- CuSe5Sr2Zr (Cmc21): r2SCAN+rVV10 Sr 4d partial density of states at the Fermi level per eV per Sr atom 0.042, Cu 3d partial density of states at the Fermi level per eV per Cu atom 0.68, Zr 4d partial density of states at the Fermi level per eV per Zr atom 0.17, Se 4p partial density of states at the Fermi level per eV per Se atom 0.47
- As4Hf3Pt3 (I-43d): r2SCAN number of 5d electrons per hafnium atom in filled states 2.8, occupied Hf 5d band center relative to the valence band maximum -2.81 eV, number of 5d electrons per platinum atom in filled states 8.8, occupied Pt 5d band center relative to the valence band maximum -4.15 eV, number of 4s electrons per arsenic atom in filled states 1.6, occupied As 4s band center relative to the valence band maximum -11.10 eV
- Ir5TaW4 (P4/mmm): r2SCAN (remark: metallic, and in good metals electrons carry most of the heat) B/G 1.83, longitudinal wave velocity 5.38 km/s, shear sound velocity 3.03 km/s, Debye sound velocity vD 3.37 km/s, Debye temperature θD 406 K, minimum lattice thermal conductivity 1.0 W m⁻¹ K⁻¹
- BaMn4Se8 (R-3m): r2SCAN+rVV10 total magnetic moment per atom 1.08 Bohr magnetons per atom
- Zr4N3 (R3m), neutral N vacancy (site 1 of 3), 28-atom cell, Zr-rich: MACE-MPA-0 (machine-learned potential) defect formation enthalpy ΔHf -0.10 eV
- V3P (P42/n): r2SCAN (remark: metallic, and in good metals electrons carry most of the heat) B/G 2.17, longitudinal wave velocity 7.60 km/s, shear sound velocity 4.06 km/s, Debye sound velocity vD 4.54 km/s, Debye temperature θD 578 K, minimum lattice thermal conductivity 1.6 W m⁻¹ K⁻¹
- C4H8K2N4NiO10 (P21/c): r2SCAN+U+rVV10 G 14.5 GPa, modulus of elasticity 37.4 GPa, Poisson's coefficient ν 0.29, volumetric mass density 2.42 g/cc, inverse volume compressibility 26.9 GPa, universal anisotropy 1.5
- Im-3m Cs(100) on Fm-3m MgO(100): r2SCAN+rVV10 (remark: this method failed a lab check: work of separation) work of interfacial separation 0.173 J/m²